DFT results

| crystal | space group | system | method | remark | result |
|---|---|---|---|---|---|
| Zr3MnCo7Ir | No. 160 | - | r2SCAN | - | magnetization M 1.06 μ_B/atom |
| alpha-NaFeO2-type KBiS2 | - | V_S defect | r2SCAN+rVV10 with HSE06 band edges | further charges may be stable | 0–0 transition energy for hole capture starting from charge state 0 1.40 eV; Franck–Condon shift for hole capture at charge 0 0.55 eV; mean energy of the phonons coupled to hole capture by a centre of charge 0 17 meV; lower bound on the Huang–Rhys factor S for hole capture in charge state 0 32.1; classical barrier for nonradiative hole capture in charge state 0 0.33 eV; emission maximum assuming radiative hole capture by a center of charge 0 0.85 eV |
| MgZrNi2Bi2 | I-42d | - | r2SCAN | - | maximum thickness-shear electromechanical coupling coefficient k² 0.0 %; maximum effective transverse piezoelectric coefficient e31,f 0.10 C/m2; maximum harvesting FOM (e31,f)²/(ε_0ε_r) 0.04 GPa |
| BaMnAsF | P4/nmm | - | r2SCAN shifted to the HSE06 gap | - | static refractive index n(0) 2.58; optical dielectric constant 6.66; refractive index at 589 nm 2.95; long-wavelength birefringence 0.292; double refraction for 589 nm light 0.503; direct absorption edge (α = 1 μm⁻¹) 1.88 eV |
| Sr3WN3 | No. 176 | - | r2SCAN | - | enthalpy of formation -0.97 eV/atom |
| full-Heusler Rh2MnSn | - | (100) surface, top layer half a layer of MnSn, then 2 Rh | r2SCAN | - | outward shift δz of outer Mn atoms with respect to mid-slab -0.15 Å; outward shift δz of outer Sn atoms with respect to mid-slab -0.13 Å |
| ordered In0.25Ga0.25Al0.5N | No. 160 | biaxially strained by -3.6% in the (0001) plane | PBEsol | - | strain energy Es 41.03 meV per atom; mean in-plane stress (negative in compression) -15.87 GPa |
| Y2MnS4 | Cmc21 | (100) surface, ending in Y2MnS4 over Y2MnS4 | r2SCAN | - | Mn magnetic moment (topmost sites, within atomic spheres) 4.14 Bohr magnetons |
| Hf3B4Bi | No. 187 | - | r2SCAN | - | magnetization M 0.00 μ_B/atom |
| MgAuZn11 | No. 12 | - | r2SCAN | - | theoretical Eg^SOC 0.00 eV |
| NaInPb | P4/nmm | - | r2SCAN | - | enthalpy of formation -0.21 eV/atom |
| LiCa7Ge3H3 | Pnma | Ge vacancy, site 4c at 0.39 0.25 0.42 | r2SCAN with HSE06 band edges | further charges may be stable | (+3/+2) defect level above the top of the valence band 0.08 eV; (+3/+2) defect level below the bottom of the conduction band 1.16 eV; (+2/+1) defect level above the top of the valence band 1.19 eV; (+2/+1) defect level below the bottom of the conduction band 0.05 eV; (+1/0) defect level above the top of the valence band 1.23 eV; (+1/0) defect level below the bottom of the conduction band 0.01 eV |
| MgGaF5 | No. 20 | Er_Mg defect | r2SCAN with HSE06 band edges | - | 0–0 transition energy for hole capture starting from charge state 0 6.84 eV; Franck–Condon shift for hole capture at charge 0 2.54 eV; mean energy of the phonons coupled to hole capture by a centre of charge 0 52 meV; lower bound on the Huang–Rhys factor S for hole capture in charge state 0 49.0; classical barrier for nonradiative hole capture in charge state 0 1.82 eV; emission maximum assuming radiative hole capture by a center of charge 0 4.30 eV |
| Ag2GeTeS2 | Imm2 | F on Te's site | r2SCAN+rVV10 with HSE06 band edges | - | zero-phonon line for electron capture in charge state +1 0.59 eV; relaxation energy for electron capture in charge state +1 0.76 eV; average phonon energy for electron capture in charge state +1 16 meV; lower limit on the Huang–Rhys factor for electron capture by a center of charge +1 46.7; classical barrier for nonradiative electron capture in the +1 charge state 0.01 eV |
| Rb3Ga13As10 | No. 200 | - | r2SCAN+rVV10 | - | atomic volume 23.8 A^3/atom |
| PdAlSi | No. 216 | - | r2SCAN | - | N(EF) 0.32 per eV per atom |